- Zn2GeSiAs4 in I-4, electron carriers: HSE06 + SOC thermopower at 600 K for a doping level of 1e+18 cm⁻³ -473 μV K⁻¹, thermopower at 600 K for a doping level of 1e+19 cm⁻³ -284 μV K⁻¹, thermopower at 600 K for a doping level of 1e+20 cm⁻³ -142 μV K⁻¹, thermopower at 600 K for a doping level of 1e+21 cm⁻³ -72 μV K⁻¹
- Ga3AsTe2Se in Cm, positive charge carriers (holes): HSE06 + SOC thermopower at 600 K for a doping level of 1e+18 cm⁻³ 543 μV K⁻¹, thermopower at 600 K for a doping level of 1e+19 cm⁻³ 348 μV K⁻¹, thermopower at 600 K for a doping level of 1e+20 cm⁻³ 177 μV K⁻¹, thermopower at 600 K for a doping level of 1e+21 cm⁻³ 69 μV K⁻¹
- CaB2O4 in Pbcn, electrons: r²SCAN + SOC thermopower at 600 K for a doping level of 1e+18 cm⁻³ -505 μV K⁻¹, thermopower at 600 K for a doping level of 1e+19 cm⁻³ -309 μV K⁻¹, thermopower at 600 K for a doping level of 1e+20 cm⁻³ -133 μV K⁻¹
- Cu4TiS4 in I-42m, electron carriers: HSE06 + SOC thermopower at 600 K for a doping level of 1e+18 cm⁻³ -699 μV K⁻¹, thermopower at 600 K for a doping level of 1e+19 cm⁻³ -501 μV K⁻¹, thermopower at 600 K for a doping level of 1e+20 cm⁻³ -305 μV K⁻¹, thermopower at 600 K for a doping level of 1e+21 cm⁻³ -132 μV K⁻¹